CdIn4As4S in R3m by SevenNet-0 (machine-learned potential) → unit cell volume (hexagonal axes, Z = 3) 870.6 Å³
LuTiTeO6 in P312 by MACE-MPA-0 (machine-learned potential) → conventional cell volume 113.9 Å³, number of atoms in the cell 9
LiMgWPd9 in I4/mmm by DFT (PBEsol) → volume of the conventional unit cell (Z = 4) 698.2 Å³
Nb in Im-3m by DFT (PBE) → unit-cell volume 36.14 Å³, number of atoms in the cell 2
MgYZn2Hg in I-4m2 by DFT (PBEsol) → cell volume (10 atoms) 198.7 Å³
NbTiSi4 in C2/m by DFT (r2SCAN) → volume of the unit cell 171.6 Å³, number of formula units Z 2, volume per atom 14.30 Å³
LaPdAs in P63/mmc by DFT (r2SCAN) → volume of the conventional unit cell (12 atoms) 269.4 Å³
Ga6P2As3Sb in P-4m2 by r²SCAN+D3(BJ)-ATM+SOC → unit cell volume (12 atoms) 270.6 Å³
Zr2RuIn in P4/mmm by PET-MAD-S 1.6 (machine-learned potential) → unit cell volume 80.53 Å³, number of formula units Z 1
β-PbF2 by revTPSS → volume of the unit cell 209.4 Å³, number of formula units Z 4, volume per atom 17.45 Å³
HgCd2S2Se in Imm2 by DFT (PBEsol) → unit-cell volume (12 atoms) 313.8 Å³
HgCdS2 in P3m1 by SevenNet-l3i5+D3(BJ) (machine-learned potential) → unit-cell volume 102.9 Å³, number of formula units Z 1, volume per atom 25.72 Å³